Calculated properties

According to DFT-PBEsol, CV2 (space group P-3m1) (at a (0001) biaxial strain of +2.25%) has a lattice parameter along the a axis of 2.924 angstrom and a c lattice constant of 4.434 angstrom. Experimentally, unstrained CV2 (Mo2C type, pseudohexagonal, P-3m1) has a = 2.906, c = 4.597 Å.
At the DFT-r2SCAN level, manganese iron osmium germanide (Mn6FeOsGe) (space group Pmn21) shows a site magnetic moment (max.) of 3.56 μB and a magnitude of the spin polarisation of the Fermi-level density of states of 0.0 %.
According to rev-vdW-DF2, intermetallic TaW3 (space group Cmmm) has a mean atomic volume of 16 Å³/atom.
At the DFT-PBEsol level, germanium carbide (GeC) (space group R-3m) (uniaxial strain ∥ [0001]: +1.2%) shows a CBM effective mass of 0.29 m₀.